Calculated properties

Within r²SCAN, CsVN$_{2}$ (Fd-3m, no. 227) is found to have a shear modulus of elasticity of 50 GPa and a modulus of elasticity of 132 GPa.
Within r²SCAN+rVV10, BiInO$_{4}$ (Cmmm, no. 65) is found to have a shear modulus of elasticity of 64 GPa and a modulus of elasticity of 170 GPa.